Calculations on SrLa5Mg6 (Immm) with DFT-r2SCAN yield a theoretical band gap of 0.00 eV.